First-principles data

AuInSb2 in P2/m | r2SCAN+rVV10 | energy of formation -0.05 eV per atom
Pd2PtCu4 in R-3m | r²SCAN | energy of formation -0.07 eV per atom
gadolinium iridium germanide (GdIrGe2) in Immm, orthorhombic | r²SCAN | energy of formation -0.85 eV per atom
C15 TaCo2 in Fd-3m, cubic | BEEF-vdW, with its ensemble's spread | energy of formation -0.17 eV per atom
Fr2VCl5F in I4mm, tetragonal | r2SCAN+U+rVV10 | energy of formation -2.02 eV per atom
intermetallic CaRu in Pm-3m, cubic, treated as non-magnetic | r²SCAN | energy of formation 0.63 eV per atom
ordered Mg0.25Cd0.75S in P-43m, cubic | r²SCAN | energy of formation -1.02 eV per atom
C16H6CoN10 in P21/c, monoclinic | r2SCAN+rVV10 | energy of formation 0.33 eV per atom
rubidium zinc vanadium fluoride (RbZnVF6) in Imma, orthorhombic | r2SCAN+U | energy of formation -3.01 eV per atom
rubidium potassium copper arsenide (RbK2Cu3As2) in R-3m, rhombohedral | LDA | energy of formation -0.30 eV per atom
beryllium hafnium telluride (BeHfTe) in Cmcm, orthorhombic | r²SCAN | energy of formation -0.66 eV per atom
vanadium rhodium platinum hydride (V2RhPtH) in P4/mmm, tetragonal | r²SCAN | energy of formation -0.47 eV per atom
In3BP2As2 in Cmm2 | r²SCAN | energy of formation -0.15 eV per atom
intermetallic YAgAl3 in I4mm, tetragonal | r²SCAN | energy of formation -0.40 eV per atom
intermetallic LaIn7 in Fm-3m, cubic | r²SCAN | energy of formation -0.25 eV per atom
intermetallic Y2Al3 in Cmcm, orthorhombic | rMS-RPBEl (remark: doubtful: it includes the strain energy of another functional's geometry) | energy of formation -0.48 eV per atom
intermetallic ZrBi in P213, cubic | mBEEF | energy of formation -0.50 eV per atom
nickel aluminum germanide (Ni2Al2Ge) in P-3m1, trigonal | LDA (remark: doubtful: it includes the strain energy of another functional's geometry) | energy of formation -0.53 eV per atom
intermetallic Lu2Au2In in P4/mbm, tetragonal | r²SCAN | energy of formation -0.87 eV per atom
intermetallic Pt5Ga in Cmmm, orthorhombic | r²SCAN | energy of formation -0.30 eV per atom
Sr3CaCuAgSb2 in Pm, 2 + 2 superlattice | MACE-MPA-0 (machine-learned potential) | energy of formation -0.61 eV per atom
perovskite SrRhO3 in Pnma, orthorhombic | r²SCAN | energy of formation -1.83 eV per atom
intermetallic ZrMo7 in Im-3m, cubic | r²SCAN | energy of formation 0.00 eV per atom
6H-ZnSe in P63mc | r²SCAN | energy of formation -0.85 eV per atom [observed: ZnSe (F-43m): formation enthalpy -170.3 kJ/mol]
BaAgBiTe3 in P21/m | GGA-PBEsol | energy of formation -0.71 eV per atom
Rb2LiAlH6 in P-3m1 | r²SCAN | energy of formation -0.36 eV per atom
ErW(CN)8·4H2O in P4/nmm, tetragonal | r2SCAN+rVV10 | energy of formation -0.39 eV per atom
intermetallic Ag2AuIn in P3m1, trigonal | PBEsol+D3(BJ) (remark: doubtful: it includes the strain energy of another functional's geometry) | energy of formation 0.02 eV per atom
TaNb2CN2 in P-3m1, trigonal | GGA-PBEsol | energy of formation -1.00 eV per atom
intermetallic CeCd3 in Fm-3m, cubic | r²SCAN | energy of formation -0.32 eV per atom
hafnium tantalum tin selenide (Hf2TaSn2Se10) in C2/m, monoclinic, 2D sheet, 1L nanosheet | r2SCAN+D3(BJ) | energy of formation -0.87 eV per atom
Nb7Ni6 in R-3m | r²SCAN | energy of formation -0.21 eV per atom